Crystal & Space group & Method & Orbital magnetic moment of nickel with spins along c [μ_B] \\
\hline
MnNiPt6 & P4/mmm & r²SCAN + spin-orbit coupling & 0.047 \\